calcium peroxide (CaO2) (space group C2/c, no. 15), free holes
functional: HSE06 with spin–orbit coupling
Seebeck coefficient at 900 K (doping 1e+18 per cm³): 729 μV/K
Seebeck coefficient at 900 K (doping 1e+19 per cm³): 531 μV/K
Seebeck coefficient at 900 K (doping 1e+20 per cm³): 336 μV/K
Seebeck coefficient at 900 K (doping 1e+21 per cm³): 171 μV/K